First-principles data

crystal, space group, functional, K0 [GPa], measured
chalcopyrite ZnSnP2, I-42d, PET-OMAD-S (machine-learned potential), 70, "bulk modulus = 69.4 GPa (chalcopyrite, 298 K)"
full-Heusler NbFe2Al, Fm-3m, GGA-PBEsol, 229, -
Mo3N4V, P-6m2, r²SCAN, 365, -
CNZr2, P4/mmm, PET-OMAD-S (machine-learned potential), 231, -
anhydrite (CaO4S), -, GGA-PBEsol, 66, "bulk modulus = 54.9 GPa (anhydrite, 298 K, adiabatic, Voigt-Reuss-Hill average)"
dibasic lead sulfate (O6Pb3S), P21/m, r2SCAN+rVV10, 54, -
W2TaC3, P-6m2, SevenNet-0 (machine-learned potential), 334, -
Cu2IrRh, P3m1, GGA-PBEsol, 239, -